* Ba3CdO4 (space group Pm-3m): PET-OMAD-S (machine-learned potential) volume of the unit cell (8 atoms) 153.8 Å³
* NbCrC2 (space group P4/mmm): mBEEF conventional cell volume (4 atoms) 41.17 Å³
* GeSi7 (space group R3): GFN1-xTB (tight binding) volume of the unit cell (hexagonal axes) 491.5 Å³, number of atoms in the cell 24, volume per atom 20.48 Å³
* MoWS4 (space group P-6m2): rVV10 unit cell volume 111.4 Å³, number of formula units Z 1
* Cs3RuO4 (space group Imm2): r2SCAN+rVV10 volume of the conventional unit cell (Z = 2) 380.8 Å³
* ω-titanium: r²SCAN volume of the conventional unit cell (3 atoms) 51.10 Å³
* PbMg2Br6 (space group Cm): PBE+D3(BJ) conventional cell volume 522.0 Å³, number of formula units Z 2
* Sr2Hf3O8 (space group C2/m): r²SCAN unit cell volume 393.9 Å³, number of formula units Z 2
* Al3N2P (space group P3m1): MACE-MPA-0 (machine-learned potential) unit cell volume (6 atoms) 81.28 Å³
* NaLiTe (space group F-43m): r²SCAN conventional cell volume (Z = 4) 333.8 Å³
* pyrite-type CdS2: PBE unit-cell volume (Z = 4) 265.3 Å³
* GeSn3O8 (space group C2/m): LDA conventional cell volume 267.8 Å³, number of formula units Z 2
* In3PSb2 (space group Imm2): PET-OMat-S (machine-learned potential) unit cell volume (12 atoms) 394.2 Å³, volume per atom 32.85 Å³
* MoAu2B4 (space group P-3m1): r²SCAN cell volume 77.49 Å³, number of formula units Z 1
* rock-salt rubidium bromide (space group Fm-3m): PBEsol conventional cell volume 316.3 Å³, number of formula units Z 4
* ruthenium (space group Im-3m): r²SCAN unit-cell volume (2 atoms) 27.97 Å³
* YIrSn (space group P-62m): r²SCAN unit cell volume (9 atoms) 189.6 Å³
* Cr2Fe21B6 (space group Fm-3m): r²SCAN cell volume 1215 Å³, number of atoms in the cell 116
* V2Cr2C3 (space group C2/m): r²SCAN unit cell volume 137.5 Å³, number of atoms in the cell 14
* MgPd2Cu (space group P4/mmm): PBEsol unit-cell volume (4 atoms) 56.40 Å³
* MgCd3S4 (space group P3m1): MACE-MPA-0 (machine-learned potential) unit cell volume 204.0 Å³, number of formula units Z 1
* cubic titanium tetrabromide: BLYP (remark: it relaxed far from the starting structure) unit-cell volume (Z = 8) 8780 Å³
* BeY2P2S (space group P-6m2): r²SCAN unit cell volume 150.3 Å³, number of atoms in the cell 6, volume per atom 25.05 Å³
* Rb5CuSe3 (space group P-62m): PET-MAD-S 1.6 (machine-learned potential) cell volume V 360.6 Å³, number of formula units Z 1, volume per atom 40.07 Å³
* In2BAs2Sb (space group Imm2): revTPSS cell volume V (Z = 2) 294.2 Å³, volume per atom 24.51 Å³
* KNaBeF4 (space group P63): SevenNet-0 (machine-learned potential) unit-cell volume 223.7 Å³, number of atoms in the cell 14
* NaAg3C2O6 (space group P-3m1): PBE cell volume 164.3 Å³, number of formula units Z 1, volume per atom 13.69 Å³
* Na2YLaTe4 (space group P2/m): HSE06 cell volume V 265.4 Å³, number of formula units Z 1
* Ca2Ni3Si2 (space group Pmma): r²SCAN volume of the conventional unit cell 240.8 Å³, number of atoms in the cell 14
* VGe2 (space group I4/mmm): HSE06 unit cell volume (Z = 2) 85.52 Å³
* GdCo3 (space group C2/m): r²SCAN cell volume V (Z = 6) 357.6 Å³, volume per atom 14.90 Å³
* NbMo2Al9 (space group Fmmm): WC volume of the unit cell (Z = 4) 730.4 Å³